First-principles data

DFT (LDA) predicts that TaPt (Pm-3m) has a unit cell volume (2 atoms) of 32.48 Å³.
PET-OMAD-S (machine-learned potential) gives K2PtP2 (Cmcm) a unit cell volume (Z = 4) of 517.5 Å³.
DFT-PBEsol gives ZrTaW8 (P-1) a unit cell volume of 162.4 Å³ and a number of atoms in the cell of 10.
DFT-PBEsol gives Mn2Fe4CoNi2Pd3 (Pmm2) a unit cell volume of 148.6 Å³ and a number of formula units Z of 1.
DFT-HSE06 gives Cd$_{2}$SnSe$_{4}$ (I$\bar{4}$) a unit cell volume of 409.8 Å³ and a number of atoms in the cell of 14.
r2SCAN+rVV10 gives AgTaNbS4 (P3m1) a unit cell volume of 131.0 Å³ and a number of formula units Z of 1.
DFT-r2SCAN gives UCu2Si2 (I4/mmm) a unit cell volume (Z = 2) of 158.9 Å³ and a volume per atom of 15.89 Å³.
DFT-HSE06 predicts that InAl$_{5}$NAs$_{5}$ (Pmm2) has a unit cell volume of 253.8 Å³, a number of atoms in the cell of 12 and a volume per atom of 21.15 Å³.